r2SCAN+rVV10 run on In2TaBr6 in P-1, triclinic finished: m_h* (DOS) = 4.0 m_e, effective density of states in the valence band at room temperature = 2e+20 per cm³, splitting between the top valence band and the next same-spin band = 1.47 eV
r2SCAN+rVV10 run on Al2Si2O5(OH)4 in Cc, monoclinic finished: m_h* (DOS) = 17 m_e, effective density of states in the valence band at room temperature = 1.8e+21 per cm³, E(VB) − E(VB−1) = 0.00 eV
r2SCAN+U+rVV10 run on TiCl3 in C2/m, monoclinic finished: m_h* (DOS) = 9.3 m_e, effective density of states in the valence band at room temperature = 7.1e+20 per cm³, splitting between the top valence band and the next same-spin band = 0.01 eV
r2SCAN+rVV10 run on In2S5 in C2/c, monoclinic finished: m_h* (DOS) = 2.3 m_e, effective density of states in the valence band at room temperature = 8.8e+19 per cm³, E(VB) − E(VB−1) = 0.00 eV
r2SCAN+rVV10 run on LaI2Cl in Cmcm, orthorhombic finished: m_h* (DOS) = 4.1 m_e, effective density of states in the valence band at room temperature = 2.1e+20 per cm³, E(VB) − E(VB−1) = 0.04 eV
r2SCAN+rVV10 run on C18H12N6O4Zn in C2 finished: m_h* (DOS) = 5.9 m_e, effective density of states in the valence band at room temperature = 3.6e+20 per cm³, E(VB) − E(VB−1) = 0.02 eV
r2SCAN+rVV10 run on PbLa2Br8 in C2/m, monoclinic finished: m_h* (DOS) = 2.6 m_e, effective density of states in the valence band at room temperature = 1e+20 per cm³, E(VB) − E(VB−1) = 0.42 eV
r2SCAN+rVV10 run on ZnSn2F6 in C2/m, monoclinic finished: m_h* (DOS) = 9.4 m_e, effective density of states in the valence band at room temperature = 7.2e+20 per cm³, E(VB) − E(VB−1) = 0.00 eV
r2SCAN+rVV10 run on C20H16Cl2N2O4Zn2 in P-1, triclinic finished: m_h* (DOS) = 15 m_e, effective density of states in the valence band at room temperature = 1.5e+21 per cm³, E(VB) − E(VB−1) = 0.00 eV
r2SCAN+rVV10 run on CoSI in C2/m, monoclinic finished: m_h* (DOS) = 5.0 m_e, effective density of states in the valence band at room temperature = 2.8e+20 per cm³, E(VB) − E(VB−1) = 0.15 eV
r2SCAN+rVV10 run on C32H20Co2N2O8 in C2/m finished: m_h* (DOS) = 24 m_e, effective density of states in the valence band at room temperature = 3e+21 per cm³, E(VB) − E(VB−1) = 0.00 eV
r2SCAN+rVV10 run on C4H16I4N2O2Sn in P21/c finished: m_h* (DOS) = 0.26 m_e, effective density of states in the valence band at room temperature = 3.3e+18 per cm³, E(VB) − E(VB−1) = 0.91 eV
r2SCAN+rVV10 run on AgHg2O2(NO3) in Pnma, orthorhombic finished: m_h* (DOS) = 7.6 m_e, effective density of states in the valence band at room temperature = 5.3e+20 per cm³, E(VB) − E(VB−1) = 0.00 eV
r2SCAN+rVV10 run on MnTi2S6 in C2/m, monoclinic finished: m_h* (DOS) = 0.65 m_e, effective density of states in the valence band at room temperature = 1.3e+19 per cm³, splitting between the top valence band and the next same-spin band = 0.00 eV
r2SCAN+U+rVV10 run on V(C4O4)F·2H2O in P21/c finished: m_h* (DOS) = 7.1 m_e, effective density of states in the valence band at room temperature = 4.7e+20 per cm³, splitting between the top valence band and the next same-spin band = 0.00 eV
r2SCAN+rVV10 run on LaBi5O9 in Cm, monoclinic finished: m_h* (DOS) = 8.4 m_e, effective density of states in the valence band at room temperature = 6.1e+20 per cm³, E(VB) − E(VB−1) = 0.18 eV